DFT results

According to r2SCAN+rVV10, Pb7O(BO3)(CO3)3(OH)3 (P63mc) has a unit cell volume of 813.6 Å³ and a number of atoms in the cell of 60.
At the DFT (r2SCAN) level, ZnPbSe2 (P4mm) shows a cell volume (Z = 1) of 106.5 Å³ and a volume per atom of 26.61 Å³.
At the WC level, Na3Hg (Fm-3m) shows a unit cell volume (16 atoms) of 443.6 Å³.
According to DFT (r2SCAN), CdHgZn4Se6 (P3m1) has a cell volume (Z = 1) of 298.4 Å³ and a volume per atom of 24.86 Å³.
At the optB86b-vdW level, Ge2Sb2Se5 (P-3m1) shows a unit cell volume (9 atoms) of 225.0 Å³.
According to r2SCAN+rVV10, Tl3Sm2DyS6 (C2/m) has a unit cell volume (24 atoms) of 634.6 Å³ and a volume per atom of 26.44 Å³.
According to optB88-vdW, ThSi2-type YSi2 (I41/amd) has a conventional cell volume (12 atoms) of 233.2 Å³.
At the r2SCAN+rVV10 level, 1T-MnSe2 (P-3m1) shows a unit cell volume (Z = 1) of 62.65 Å³.
According to PET-MAD-S 1.6 (machine-learned potential), Cd2V2O7 (C2/m) has a volume of the conventional unit cell of 309.0 Å³, a number of atoms in the cell of 22 and a volume per atom of 14.05 Å³.
At the MACE-MPA-0 (machine-learned potential) level, La2YLuO6 (P3m1) shows a conventional cell volume (Z = 1) of 149.8 Å³ and a volume per atom of 14.98 Å³.
According to r2SCAN+rVV10, CsSrCl3 (R-3c) has a volume of the conventional unit cell (hexagonal axes, Z = 6) of 1045 Å³.
At the rev-vdW-DF2 level, TaNb2WSe8 (P-6m2) shows a conventional cell volume (12 atoms) of 261.0 Å³.